tetragonal TiAl(110) on rock-salt MgO(100) was studied in r2SCAN+rVV10 with HSE06 band edges (remark: this method failed a lab check: a barrier's change between two metals on one substrate), where its electron Schottky barrier equals 2.79 eV and its hole Schottky barrier equals 3.90 eV.
Within DFT (r2SCAN), SrNiGa2 (Cmcm, no. 63) is found to have an electric field gradient (EFG) V_zz at strontium nuclei of 6.23 ×10²¹ V/m², a (V_xx − V_yy)/V_zz at the Sr site of 0.96, an unsigned quadrupole coupling constant (QCC) of Sr of 45.9 MHz, a highest zero-field quadrupole resonance frequency of the Sr nuclei of 7.06 MHz, an electric field gradient (EFG) V_zz at nickel nuclei of 2.14 ×10²¹ V/m² and a (V_xx − V_yy)/V_zz at the Ni site of 0.83.
Within MS1, beta-GaS (P63/mmc) (+1.5% uniaxial strain along [11-20]) is found to have an electron band mass of 0.49 m₀.
Within DFT (r2SCAN), Mg3HfIr4 (P4/mmm, no. 123) is found to have a G of 91.5 GPa, an E-modulus of 234 GPa, a Poisson's ratio of 0.28, a ρ of 13.8 g/cm³, a bulk modulus of 177 GPa and an elastic anisotropy (universal index) of 0.18.
Within r2SCAN+SOC, BaPd2S4 (P21/m, no. 11) (remark: The undoped crystal's own electrons and holes change the coefficient by 10 μV/K or more up to 10¹⁸ per cm³ at 900 K, and the second set's often at heavier doping and lower temperature too. Those values hang on the gap, and on giving electrons and holes the same relaxation time. r2SCAN usually makes a gap too narrow. HSE06 gives these bands a gap of 1.78 eV) is found to have a 600 K thermoelectric power (TEP) without doping of -414 μV/K and a 900 K thermoelectric power (TEP) without doping of -321 μV/K.
The (010) facet of Y3Pd (Pnma, no. 62) was studied in DFT (r2SCAN), where its vacuum work function equals 2.89 eV.
Within DFT (r2SCAN), Zr3AgZn2 (P4/mmm) (-1.6% biaxial strain in the (001) plane) is found to have a min. optical phonon freq. at Γ (imag. as negative) of 76.34 cm-1.
Within hybrid DFT (HSE06), SrRu3O12 (R3c, no. 161) is found to have a largest absolute integrated magnetization in any Ru atomic sphere of 0.26 Bohr magnetons.
Within DFT (r2SCAN), Nb2CoAl3 (P63/mmc, no. 194) (remark: metallic, and in good metals electrons carry most of the heat) is found to have a bulk-to-shear modulus ratio of 1.60, a longitudinal sound velocity v_L of 7.00 km s⁻¹, a S-wave velocity V_S of 4.08 km s⁻¹, an average elastic wave velocity v_m of 4.53 km s⁻¹, a θ_D of 550 K and a theoretical minimum κ_L of 1.4 W m-1 K-1.
Within DFT (r2SCAN), GdY(PO4)2 (I-4m2, no. 119) is found to have an E_hull of 2 meV atom⁻¹, an energy of cohesion of 6.41 eV/atom and a ρ of 4.95 g/cm³.
vanadium(IV) oxide(B) (C2/m, no. 12) was studied in DFT (r2SCAN), where its minimum vanadium–oxygen bond distance d_min equals 1.64 Å.
Within DFT (r2SCAN), Zr7N8 (P-1, no. 2) is found to have a Fermi-level density of states of 0.23 per eV per atom.
Cu2CdSnSe3Te (Cm) (-0.5% biaxial strain in the (010) plane) was studied in BEEF-vdW, where its min. optical phonon freq. at Γ (imag. as negative) equals 42.68 cm-1.
Within r2SCAN+rVV10, K2Tl3InBr6 (C2/m, no. 12) is found to have an electron band mass of 0.42 m₀.
AuAs (Cmcm) was studied in DFT (PBEsol), where its density of states N(E) averaged over approximately E_F ± 0.2 eV equals 0.362 states/eV per atom and its average v_F equals 6.542 10⁵ m/s.
zinc-blende aluminum monophosphide was studied in DFT (r2SCAN), where its Frohlich constant for electrons equals 0.273, its binding energy of the electron polaron equals 17 meV, its polaron mass for electrons equals 0.35 m₀, its Fröhlich α (holes) equals 0.395, its hole-polaron binding energy E_b equals 25 meV and its hole-polaron mass m_pol equals 0.71 m₀.
ZrB2 on AlP(001) was studied in r2SCAN with HSE06 band edges (remark: this method failed a lab check: a barrier's change between two contacts on one III–V crystal; this method failed a lab check: a barrier's change between two nitrides or other such compounds on Si or Ge), where its electron Schottky barrier equals 0.54 eV and its hole Schottky barrier equals 1.72 eV.
LuYTl6 (P4/mmm, no. 123) (+3% shear strain between [100] and [001]) was studied in DFT (PBEsol), where its density of states N(E) averaged over approximately E_F ± 0.2 eV equals 0.435 states/eV per atom, its elastic strain energy equals 2.129 meV atom⁻¹ and its shear component of the stress tensor equals 0.894 GPa.
Within BLYP, CuAs2O4 (copper(II) metaarsenite) (P42/mbc, no. 135) (remark: it relaxed far from the starting structure) is found to have an E_form of -1.04 eV/atom.
Co2ZnSi (Fm-3m, no. 225) was studied in DFT (r2SCAN), where its elastic stiffness C11 equals 309 GPa, its elastic stiffness C12 equals 166 GPa and its elastic stiffness C44 equals 127 GPa.
Within DFT (r2SCAN), VMn2Zn (P4/mmm, no. 123) is found to have an unscreened free-carrier plasma energy ħω_p of 2.91 eV, a minimum unscreened plasma energy over polarizations of 0.53 eV, a first (lowest) plasmon energy of 14.24 eV, a total solar absorptance of an opaque surface of 50 %, a luminous transmittance of a 10 nm thick film of 18 % and a spectral width of the hyperbolic regime of 0.15 eV.
Within r2SCAN+rVV10, Rb4Np3HfS8 (R-3m, no. 166) is found to have a magnetic moment per atom of 0.00 Bohr magnetons per atom.
Pb2PoS (R-3m, no. 166) was studied in r2SCAN+rVV10 shifted to the HSE06 gap, where its refractive index in the long-wavelength limit equals 4.60, its ε_∞ equals 21.1, its n(589 nm) equals 6.62, its optical anisotropy Δn in the long-wavelength limit equals 0.086, its birefringence (λ = 589 nm) equals 0.246 and its photon energy hν at the 1 per micron onset of direct absorption equals 0.95 eV.
Within HISS+SOC, In3NSb2 (I-4m2, no. 119) is found to have a calculated E_gap of 0.00 eV.